Calculated properties

Within PBEsol+DMFT, Mn13Co2 (C2/m) (at 7.5 GPa) is found to have a γ of 91.35 mJ/(mol K²). Within r2SCAN, SrPt2GaSi (P4/nmm) is found to have a convex hull distance ΔE_hull of 0.0 meV/atom, an atomisation energy per atom of 5.11 eV/atom, a density of states at the Fermi level of 0.54 per eV per atom, an unrenormalised electronic heat capacity coefficient of 6.40 mJ/(mol K²), a mass density of 10.07 g/cm^3 and a heat of formation with spin-orbit effects included of -0.954 eV/atom. Within r²SCAN+rVV10, TlHgCl3 (Pnma) is found to have an isochoric heat capacity C_V at T = 50 K of 69.0 J/(mol K), an isochoric heat capacity C_V at T = 100 K of 99.5 J/(mol K), an isochoric heat capacity C_V at T = 200 K of 116.5 J/(mol K), an isochoric heat capacity C_V at T = 298 K of 121.0 J/(mol K), an isochoric heat capacity C_V at T = 600 K of 123.5 J/(mol K) and an isochoric heat capacity C_V at T = 1000 K of 124.5 J/(mol K). amorphous Te52Se43Ge5 was studied in r²SCAN+rVV10 (remark: a learned potential made the glass), where its vibrational entropy at 300 K equals 5.79 k_B per atom and its ZPE equals 20.1 meV/atom. SrAg3Co4O12 (Im-3) was studied in r²SCAN+U, where its convex hull distance ΔE_hull equals 71 meV/atom, its density of states at the Fermi level equals 0.12 per eV per atom, its unrenormalised electronic heat capacity coefficient equals 5.8 mJ/(mol K²) and its mass density equals 6.81 g/cm^3. As measured, PuSi (Pnma) has a density of 10.15 g/cm³ (FeB type, X-ray density). Within r2SCAN, plutonium monosilicide (PuSi) (Pnma) is found to have a convex hull distance ΔE_hull of 0.0 meV/atom, an atomisation energy per atom of 4.63 eV/atom, a density of states at the Fermi level of 0.40 per eV per atom, an unrenormalised electronic heat capacity coefficient of 1.88 mJ/(mol K²), a mass density of 10.08 g/cm^3 and a heat of formation with spin-orbit effects included of -0.658 eV/atom. The (100) surface of CoCu5Al (I4mm) (5.2 Å film) was studied in PBEsol+DMFT, where its γ equals 41.139 mJ/(mol K²). SrRh4In2Ge4 (I-42m) was studied in r2SCAN, where its convex hull distance ΔE_hull equals 3 meV/atom, its atomisation energy per atom equals 4.61 eV/atom, its density of states at the Fermi level equals 0.17 per eV per atom, its unrenormalised electronic heat capacity coefficient equals 4.4 mJ/(mol K²) and its mass density equals 8.09 g/cm^3.